With r2SCAN+U and HSE06, we obtain for CoSeO4·H2O (C2/c) a frequency ω of the strongest infrared-active mode of 3327 cm⁻¹, a maximum IR mode intensity of 2622 km/mol, a total infrared intensity of 6847 km/mol and a highest polar LO phonon frequency of 3395 cm⁻¹. Calculations on orthorhombic La₆Zn₅Bi (No. 65) with DFT (r2SCAN) yield an interband contribution to ε2 at 3 eV of 11 and an interband contribution to ε2 at 5 eV of 5.9. With r2SCAN+rVV10, we obtain for a monoclinic Cu₂ZnSnTe₂Se₂(130) slab (No. 5) a surface formation energy of 0.5 J m-2. Calculations on monoclinic K₂NaUBr₆ (No. 14) with r2SCAN+U yield a site-projected magnetic moment of U of 2.78 Bohr magnetons. Calculations on hexagonal Mo₂GaC (No. 187) with MS0 (remark: doubtful: the average over energy may be far from the value at the Fermi level itself, and can even change the other way) yield a density of states N(E) averaged over approximately EF ± 0.2 eV of 0.537 states/eV per atom. Calculations on CsTlCaCl6 (P312) with r2SCAN+rVV10 yield a mh* (ab plane) of 9.2 m₀ and an effective hole mass along the crystallographic c axis of 16 m₀. With v2-sregTM, we obtain for tetragonal MnPd₂Al (No. 139) a density of states N(E) averaged over approximately EF ± 0.2 eV of 0.369 states/eV per atom, a Fermi-surface average of vF of 5.492 10⁵ m/s, a DOS spin polarization near EF of -18.45 % and a maximum local spin moment of 3.731 Bohr magnetons. When MnPd2Al (cubic, Pm-3m) is measured, the ordered moment is 4.4 μB (for Mn, 4.2 K). With EAM (force field), we obtain for tetragonal Pt₂Al (No. 139) (remark: doubtful: it relaxed to a cell whose proportions differ from the given one's by over 8%) an atomic volume of 15 Å3/atom. Calculations on double perovskite Sr₂CoTeO₆ (at 300 K) with r2SCAN+U yield a cutoff frequency for 50% of the phonon heat transport in 100 nm grains of 70 cm⁻¹ and a cutoff frequency for 90% of the phonon heat transport in 100 nm grains of 452 cm⁻¹. Calculations on GaN(0001̄) covered by RhGe with r2SCAN with HSE06 band edges (remark: this method failed its lab check) yield a ΦBn of 1.13 eV and a ΦBp of 2.02 eV. Calculations on K3CaIr2O9 (P63/mmc) with DFT (r2SCAN) yield a cohesive energy with SOC of 4.37 eV per atom. Calculations on trigonal Pt₂SSe₂Te (No. 156) with rVV10 yield a lowest zone-center optical phonon frequency (negative if imaginary) of 33.34 cm⁻¹. Calculations on a hexagonal La₂In(101̄2) slab (No. 194) with DFT (PBEsol) yield a surface formation energy of 0.8 J m-2. Calculations on orthorhombic PdPS (No. 60) (at 600 K) with r2SCAN+rVV10 yield a cutoff frequency for 50% of the phonon heat transport in 100 nm grains of 72 cm⁻¹ and a cutoff frequency for 90% of the phonon heat transport in 100 nm grains of 151 cm⁻¹. Calculations on NaNpSeS (R3m) with hybrid DFT (HSE06) yield a calculated Eg of 1.5 eV. With DFT (r2SCAN), we obtain for tetragonal SrCaF (No. 129) an ωp,mid/ωp,max (principal values) of 0.66, a solar absorptance of a flat surface of 43 %, a visible light transmittance of a film 10 nm thick of 73 %, a −Re(ε)/Im(ε) at a wavelength of 633 nm of 1.21, a reflectance at 633 nm of 62 % and a mean interband contribution to Im ε between 800 and 2500 nm of 16.5. With DFT (r2SCAN), we obtain for tetragonal Ni₅RuZn₄ (No. 123) an enthalpy of formation of -0.2 eV per atom. Calculations on orthorhombic Sc₂SnS₄ (No. 63) with DFT (r2SCAN) yield a stiffness coefficient c11 of 130 GPa, a stiffness coefficient c12 of 38.7 GPa, a stiffness coefficient c13 of 35.3 GPa, a stiffness coefficient c22 of 103 GPa, a stiffness coefficient c23 of 44.1 GPa and a stiffness coefficient c33 of 98.0 GPa. With hybrid DFT (HSE06), we obtain for triclinic RbIn₂TiBr₆ (No. 2) a calculated Eg of 2.2 eV. With r2SCAN and r2SCAN+rVV10, we obtain for orthorhombic CdBeTe₂ (No. 26) (remark: signs depend on the cell's orientation) a r33^ion of -0.28 pm/V, a r23^ion of 0.54 pm/V, a r42^ion of 0.12 pm/V, a r51^ion of 0.52 pm/V and a r13^ion of 0.03 pm/V. Calculations on an orthorhombic CaY₃In₂(001) slab (No. 51) (top layer 2 Ca, then YIn) with DFT (r2SCAN) yield a work function Φ of 2.9 eV. Calculations on tetragonal Sc₂CoGa₈ (No. 123) with DFT (r2SCAN) yield an abs(CQ) for Co of 5.53 MHz and a highest Co NQR frequency of 1.19 MHz. Calculations on trigonal GaSc₃N₃As (No. 156) with HSE12s yield a lowest zone-center optical phonon frequency (negative if imaginary) of 41.70 cm⁻¹. Calculations on orthorhombic Zn₃S₂Se (No. 31) with B1WC yield a calculated Eg^dir of 2.560 eV.